Ni$_2$Ga$_2$Al (space group P$\bar{3}$m1, no. 164) | r2SCAN meta-GGA | unit cell volume (5 atoms) 67.50 Å³
Co$_3$Ga (space group P6$_3$/mmc, no. 194) | r2SCAN meta-GGA | unit-cell volume 91.04 Å³ | number of atoms in the cell 8